According to DFT-r2SCAN, B1 Rh3 Sn1 in Pm-3m has a theoretical density of 10.47 g/cc, an E_coh of 5.55 eV per atom and a DOS at EF of 0.30 per eV per atom.